At the r2SCAN meta-GGA level, PaUS4 (I41/amd) shows an electric field gradient Vzz at S of -1.13 ×10²¹ V/m², a ηQ(S) of 1, a magnitude of the S quadrupole coupling constant of 1.90 MHz and a highest nuclear quadrupole resonance frequency of sulfur of 1.10 MHz. At the r2SCAN meta-GGA level, HfZn₄ (Imma) shows an electric field gradient Vzz at Hf of -12.2 ×10²¹ V/m², a ηQ(Hf) of 0.05, a magnitude of the Hf quadrupole coupling constant of 998 MHz and a highest nuclear quadrupole resonance frequency of hafnium of 214 MHz.